Calculated properties

rhombohedral Ga2Al3P5 (space group R3m) by r2SCAN => unit cell volume (hexagonal axes) 611.5 Å³, number of formula units Z 3
O3-NaCrO2 by SevenNet-l3i5 (machine-learned potential) (remark: not the ground state) => volume of the conventional unit cell (hexagonal axes) 129.0 Å³, number of formula units Z 3
tetragonal Li4Tl2ICl5 (space group I-42m) by HSE06 => cell volume 614.8 Å³, number of formula units Z 2
cubic TaCuCo4 (space group F-43m) by TM => cell volume V (Z = 4) 280.1 Å³
orthorhombic Cd2HgSeTe2 (space group Imm2) by HSE06 => volume of the unit cell 318.6 Å³, number of formula units Z 2
orthorhombic Ba2Mg3CdSb4 (space group C222) by r2SCAN => cell volume (20 atoms) 620.0 Å³
tetragonal Ag2MgGeS4 (space group I-4) by PET-MAD-S 1.6 (machine-learned potential) => cell volume V (Z = 2) 358.3 Å³
tetragonal K2MgCrF6 (space group I4/mmm) by PBE => volume of the conventional unit cell 287.8 Å³, number of atoms in the cell 20
tetragonal La2GaNiB2N2 (space group P-4m2) by PBEsol => unit cell volume 106.4 Å³, number of atoms in the cell 8, volume per atom 13.30 Å³
orthorhombic As2Se5 (space group Fdd2) by r2SCAN => unit cell volume (Z = 8) 2149 Å³
Hg2Te2O7 (space group C2/c) by r2SCAN => conventional cell volume 1204 Å³, number of formula units Z 8
GeSiSe3 (space group C2/m) by r²SCAN+D4 => cell volume V 509.6 Å³, number of atoms in the cell 20